{"formula": "Mg3BiPAs2", "sg": "P-6m2, No. 187", "xc": "DFT-r2SCAN", "unit cell volume (Z = 1) [Å³]": 205.8}
{"formula": "Cs2CeB6O12", "sg": "R-3, No. 148", "xc": "r²SCAN+rVV10", "cell volume V (hexagonal axes) [Å³]": 878.8, "number of formula units Z": 3}
{"formula": "MgCdZn2TeSe3", "sg": "Pm, No. 6", "xc": "DFT-r2SCAN", "unit cell volume [Å³]": 425.5, "number of formula units Z": 2}
{"formula": "FeTlO3", "sg": "R-3", "xc": "DFT-PBEsol", "remark": "doubtful: it relaxed to a cell whose proportions differ from the given one's by over 8%", "unit-cell volume (hexagonal axes, 30 atoms) [Å³]": 415.2, "volume per atom [Å³]": 13.84}
{"formula": "YAsTe", "sg": "P4/nmm, No. 129", "xc": "vdW-DF2", "cell volume (6 atoms) [Å³]": 167.9}
{"formula": "Mg4CuSe5", "sg": "Immm", "xc": "DFT-PBEsol", "volume of the unit cell (Z = 2) [Å³]": 389.2}
{"formula": "Ga2In3YN6", "sg": "Amm2", "xc": "DFT-PBEsol", "cell volume V [Å³]": 287.3, "number of atoms in the cell": 24}
{"formula": "TaNbAsP", "sg": "Imm2, No. 44", "xc": "PET-OMat-S (machine-learned potential)", "conventional cell volume [Å³]": 134.9, "number of atoms in the cell": 8, "volume per atom [Å³]": 16.87}
{"formula": "Mg3Zn4S5Se2", "sg": "R3m, No. 160", "xc": "HSEsol", "cell volume (hexagonal axes, Z = 3) [Å³]": 900.2}
{"formula": "TaPt6Sn", "sg": "P4/mmm, No. 123", "xc": "DFT-HSE06", "conventional cell volume [Å³]": 127.2, "number of atoms in the cell": 8}
{"formula": "ZrTaCN", "sg": "P4/mmm, No. 123", "xc": "optB88-vdW", "volume of the conventional unit cell [Å³]": 46.79, "number of formula units Z": 1, "volume per atom [Å³]": 11.70}
{"formula": "ordered AlP0.25As0.75", "sg": "P-4m2, No. 115", "xc": "GFN1-xTB (tight binding)", "unit cell volume [Å³]": 172.4, "number of atoms in the cell": 8}
{"formula": "CsMnO2", "sg": "I4_1/amd, No. 141", "xc": "r²SCAN+U", "volume of the unit cell (Z = 4) [Å³]": 319.8, "volume per atom [Å³]": 19.99}
{"formula": "HfZr3O8", "sg": "I4/mmm", "xc": "MACE-MPA-0 (machine-learned potential)", "conventional cell volume [Å³]": 271.2, "number of atoms in the cell": 24, "volume per atom [Å³]": 11.30}
{"formula": "HgBrI", "sg": "P-4m2", "xc": "PET-OMAD-S+D3(BJ) (machine-learned potential)", "cell volume (Z = 2) [Å³]": 200.3, "volume per atom [Å³]": 33.38}
{"formula": "Cs2Sr2BrCl5", "sg": "I4/mmm, No. 139", "xc": "DFT-PBEsol", "unit cell volume [Å³]": 726.6, "number of formula units Z": 2}